Computed values

Crystal & Symmetry & System & Functional & Remark & Result \\
\hline
NiAs-type TiS & - & - & PBEsol+DMFT & - & electronic heat capacity coefficient γ 4.796 mJ/(mol K²) \\
MnZr$_{3}$N & Cmcm & - & r2SCAN & - & energy above hull 30 meV/atom; cohesive energy 5.87 eV/atom; states at Fermi level 0.69 per eV per atom; unenhanced Sommerfeld coefficient 8.20 mJ/(mol K²); density 6.58 g/cm³ \\
Rh$_{2}$Bi$_{2}$O$_{7}$ pyrochlore & - & - & r2SCAN & - & energy above hull 0.0 meV/atom; cohesive energy 4.34 eV/atom; states at Fermi level 0.46 per eV per atom; unenhanced Sommerfeld coefficient 11.8 mJ/(mol K²); density 9.01 g/cm³; formation energy with spin-orbit coupling -1.041 eV/atom \\
AuPdCaSi$_{2}$ & I$\bar{4}$m2 & - & r2SCAN & - & energy above hull 0.0 meV/atom; cohesive energy 4.45 eV/atom; states at Fermi level 0.39 per eV per atom; unenhanced Sommerfeld coefficient 4.60 mJ/(mol K²); density 7.35 g/cm³; formation energy with spin-orbit coupling -0.675 eV/atom \\
Ni$_{3}$CoSi$_{8}$ & Pm$\bar{3}$m & - & r2SCAN & - & vibrational entropy (50 K) 7 J/(mol K); vibrational entropy (100 K) 41 J/(mol K); vibrational entropy (200 K) 144 J/(mol K); vibrational entropy (298 K) 235 J/(mol K); vibrational entropy (600 K) 425 J/(mol K); vibrational entropy (1000 K) 572 J/(mol K) \\
Ga$_{4}$Au$_{3}$CuY$_{2}$ & P$\bar{4}$m2 & - & r2SCAN & - & energy above hull 11 meV/atom; cohesive energy 4.00 eV/atom; states at Fermi level 0.42 per eV per atom; unenhanced Sommerfeld coefficient 9.8 mJ/(mol K²); density 9.74 g/cm³; formation energy with spin-orbit coupling -0.652 eV/atom \\
C$_{28}$H$_{18}$Eu$_{2}$N$_{4}$O$_{16}$S$_{2}$ & P$\bar{1}$ & - & r2SCAN+rVV10 & - & energy above hull 177 meV/atom; cohesive energy 5.41 eV/atom; states at Fermi level 0.13 per eV per atom; unenhanced Sommerfeld coefficient 22.4 mJ/(mol K²); density 2.46 g/cm³ \\
NbCaGe & I4/mmm & - & PBEsol+DMFT & - & electronic heat capacity coefficient γ 5.418 mJ/(mol K²) \\
Ni$_{2}$Hf$_{4}$S & C2/m & - & r2SCAN & - & energy above hull 66 meV/atom; cohesive energy 6.11 eV/atom; states at Fermi level 0.57 per eV per atom; unenhanced Sommerfeld coefficient 9.38 mJ/(mol K²); density 11.63 g/cm³; formation energy with spin-orbit coupling -0.724 eV/atom \\
VMgB$_{4}$ & Immm & - & r2SCAN & - & energy above hull 41 meV/atom; cohesive energy 5.65 eV/atom; states at Fermi level 0.08 per eV per atom; unenhanced Sommerfeld coefficient 1.20 mJ/(mol K²); density 3.81 g/cm³ \\
Mg2PdPt & Cmmm & - & r2SCAN & - & energy above hull 0.0 meV/atom; cohesive energy 4.13 eV/atom; states at Fermi level 0.20 per eV per atom; unenhanced Sommerfeld coefficient 1.92 mJ/(mol K²); density 9.36 g/cm³; formation energy with spin-orbit coupling -0.802 eV/atom \\
melt-quenched amorphous Zr$_{0.5}$Hf$_{0.27}$La$_{0.23}$O$_{1.89}$ & - & - & r2SCAN+rVV10 & a learned potential made the glass & vibrational entropy at 300 K 2.53 k_B per atom; zero-point energy 63.5 meV/atom \\
HfTiNbZn & P4mm & - & r2SCAN & - & energy above hull 61 meV/atom; cohesive energy 4.82 eV/atom; states at Fermi level 0.97 per eV per atom; unenhanced Sommerfeld coefficient 9.12 mJ/(mol K²); density 8.95 g/cm³; formation energy with spin-orbit coupling -0.085 eV/atom \\
CuPt$_{4}$W & C2/m & - & r2SCAN & - & energy above hull 58 meV/atom; cohesive energy 5.98 eV/atom; states at Fermi level 0.53 per eV per atom; unenhanced Sommerfeld coefficient 7.50 mJ/(mol K²); density 19.26 g/cm³; formation energy with spin-orbit coupling -0.200 eV/atom \\
Pu$_{2}$SrCs$_{3}$Br$_{9}$ & P$\bar{3}$m1 & - & r2SCAN+rVV10 & - & energy above hull 48 meV/atom; cohesive energy 3.67 eV/atom; states at Fermi level 0.04 per eV per atom; unenhanced Sommerfeld coefficient 1.3 mJ/(mol K²); density 4.61 g/cm³; formation energy with spin-orbit coupling -1.953 eV/atom \\
Np$_{3}$InK$_{4}$S$_{8}$ & R$\bar{3}$m & - & r2SCAN+rVV10 & - & energy above hull 30 meV/atom; cohesive energy 4.57 eV/atom; states at Fermi level 0.16 per eV per atom; unenhanced Sommerfeld coefficient 6.2 mJ/(mol K²); density 4.88 g/cm³; formation energy with spin-orbit coupling -1.678 eV/atom \\
PtMnNi$_{2}$O$_{8}$ & P2/m & - & r2SCAN+U & - & vibrational entropy (50 K) 7 J/(mol K); vibrational entropy (100 K) 36 J/(mol K); vibrational entropy (200 K) 118 J/(mol K); vibrational entropy (298 K) 196 J/(mol K); vibrational entropy (600 K) 372 J/(mol K); vibrational entropy (1000 K) 517 J/(mol K) \\
ZrMnO$_{3}$ & R3c & - & r2SCAN+U & - & vibrational entropy (50 K) 5.0 J/(mol K); vibrational entropy (100 K) 23.0 J/(mol K); vibrational entropy (200 K) 65.5 J/(mol K); vibrational entropy (298 K) 102.0 J/(mol K); vibrational entropy (600 K) 179.0 J/(mol K); vibrational entropy (1000 K) 240.0 J/(mol K) \\
ZnV$_{4}$C$_{2}$As & P$\bar{6}$m2 & - & PBEsol+DMFT & - & electronic heat capacity coefficient γ 10.880 mJ/(mol K²) \\
SnZn$_{3}$Mg$_{4}$ & P4/mmm & - & r2SCAN & - & energy above hull 134 meV/atom; cohesive energy 1.87 eV/atom; states at Fermi level 0.34 per eV per atom; unenhanced Sommerfeld coefficient 6.32 mJ/(mol K²); density 4.53 g/cm³; formation energy with spin-orbit coupling -0.056 eV/atom \\
Zr3Fe2Si3 & Cmcm & - & r2SCAN & - & energy above hull 27 meV/atom; cohesive energy 5.80 eV/atom; states at Fermi level 0.41 per eV per atom; unenhanced Sommerfeld coefficient 7.76 mJ/(mol K²); density 6.10 g/cm³ \\
FeSb$_{3}$ & Im$\bar{3}$ & - & r2SCAN & - & energy above hull 49 meV/atom; cohesive energy 3.03 eV/atom; states at Fermi level 0.16 per eV per atom; unenhanced Sommerfeld coefficient 1.56 mJ/(mol K²); density 7.18 g/cm³; formation energy with spin-orbit coupling 0.052 eV/atom \\
ZrTi3Fe2 & P4/mmm & - & r2SCAN & - & energy above hull 58 meV/atom; cohesive energy 4.94 eV/atom; states at Fermi level 0.91 per eV per atom; unenhanced Sommerfeld coefficient 12.90 mJ/(mol K²); density 6.17 g/cm³ \\
Ru$_{4}$Ni$_{2}$La$_{3}$ & P$\bar{1}$ & - & r2SCAN & - & energy above hull 4 meV/atom; cohesive energy 5.35 eV/atom; states at Fermi level 0.69 per eV per atom; unenhanced Sommerfeld coefficient 14.58 mJ/(mol K²); density 9.62 g/cm³ \\
Nb$_{5}$Ba$_{2}$O$_{9}$ & P4/mmm & - & r2SCAN & - & vibrational entropy (50 K) 21 J/(mol K); vibrational entropy (100 K) 82 J/(mol K); vibrational entropy (200 K) 221 J/(mol K); vibrational entropy (298 K) 338 J/(mol K); vibrational entropy (600 K) 586 J/(mol K); vibrational entropy (1000 K) 782 J/(mol K) \\
Cu4Zn & C2/m & - & r2SCAN & - & energy above hull 14 meV/atom; cohesive energy 3.46 eV/atom; states at Fermi level 0.28 per eV per atom; unenhanced Sommerfeld coefficient 3.30 mJ/(mol K²); density 8.97 g/cm³ \\
PtMn$_{2}$Sb$_{6}$ & P$\bar{3}$1m & - & r2SCAN & - & energy above hull 137 meV/atom; cohesive energy 3.19 eV/atom; states at Fermi level 0.33 per eV per atom; unenhanced Sommerfeld coefficient 6.93 mJ/(mol K²); density 7.92 g/cm³; formation energy with spin-orbit coupling -0.138 eV/atom \\
Ga$_{2}$Co & P4/mmm & - & PBEsol+DMFT at 600 K with a fixed double counting & - & magnetic ions' share of the states at the poorer edge of the gap by DMFT, taken as 0 if there is no gap or a wide band sets it 0.00 %; electronic heat capacity coefficient by DMFT 4.77 mJ/(mol K²) \\
AuZr$_{2}$ & C2/m & element: Au & r2SCAN, harmonic, at constant volume & - & harmonic heat capacity at 298 K by r2SCAN 72.0 J/(mol K) \\
Li$_{7}$SbO$_{6}$ & R3 & - & r2SCAN & - & vibrational entropy (50 K) 6 J/(mol K); vibrational entropy (100 K) 29 J/(mol K); vibrational entropy (200 K) 111 J/(mol K); vibrational entropy (298 K) 196 J/(mol K); vibrational entropy (600 K) 399 J/(mol K); vibrational entropy (1000 K) 567 J/(mol K) \\
Ac2HgIn & Pmma & - & r2SCAN, harmonic, at constant volume & - & harmonic heat capacity at 298 K by r2SCAN 98.8 J/(mol K) \\
Ag2Br6Cl & C2/c & - & r2SCAN+rVV10 & - & energy above hull 53 meV/atom; cohesive energy 2.04 eV/atom; states at Fermi level 0.48 per eV per atom; unenhanced Sommerfeld coefficient 10.17 mJ/(mol K²); density 4.64 g/cm³ \\